the Bethe-Salpeter equation for an X-ray absorption spectrum (on r2SCAN's bands) gives CH$_2$O$_2$F$_2$·HF in P-1, no. 2 a cross-section at the first peak of the C K edge by the Bethe-Salpeter equation of 14.4 Mb. r2SCAN meta-GGA gives PrIrIn$_5$ in P4/mmm, no. 123 a permittivity at 633 nm (ε1) of 1.8 and a permittivity at 633 nm (ε2) of 23. r2SCAN meta-GGA predicts that WPt$_2$ in Immm, no. 71 has a highest phonon frequency of 198 cm-1, a mean phonon frequency of 134 cm-1, a Debye temperature of the mean phonon frequency of 256 K, a widest phonon gap of 0 cm-1, a zero point energy of 24.9 meV/atom and an isochoric specific heat at 298 K of 0.126 J/(g K). r2SCAN+rVV10 gives CdIn4Sb4S in R3m a volume of 32.9 Å³ per atom. r2SCAN+rVV10 gives the (110) face of NaLiMgGe in F-43m, no. 216 a work function of 2.93 eV. optPBE-vdW predicts that a Vac$_{Hf}$[0] center in HfPd$_5$Cu$_2$ in C2/m, no. 12 (cell size N$_{atoms}$ = 32) has a density of states within about 0.4 eV of the Fermi level of 0.716 states/eV per atom. MACE-MPA-0 (machine-learned potential) gives K$_3$Ta$_2$AsO$_9$ in P-3m1, no. 164 a lowest optical phonon at the zone centre (negative if imaginary) of 140.8 cm⁻¹. r2SCAN meta-GGA predicts that BaAl(BO3)F2 in P-62c has a gap slope with pressure of 110 meV/GPa, a calculated gap slope with log volume of -8.26 eV, a calculated least direct gap slope with log volume of -7.39 eV and a hydrostatic bulk modulus of 74.8 GPa. r2SCAN meta-GGA gives Ca$_2$GaSn$_2$ in P4/mbm, no. 127 an energy of formation of -0.52 eV per atom. r2SCAN meta-GGA predicts that Mn$_2$RhIn in F-43m, no. 216 (remark: not the ground state) has an energy of formation of -0.31 eV per atom. r2SCAN+U+rVV10 gives Fr$_6$Co$_2$O$_5$ in Cm, no. 8 an electron density of states mass of 0.34 m_e, an effective density of conduction states at 300 K of 4.9e+18 per cm³, a distance to the next conduction band of its spin of 0.82 eV, a hole density of states mass of 16 m_e, an effective density of valence states at 300 K of 1.6e+21 per cm³ and a distance to the next valence band of its spin of 0.00 eV. r2SCAN meta-GGA gives CaZn$_2$Ti$_2$O$_7$ in Imm2, no. 44 an energy above hull of 58 meV/atom, a cohesive energy of 5.62 eV/atom and a density of 4.45 g/cm³.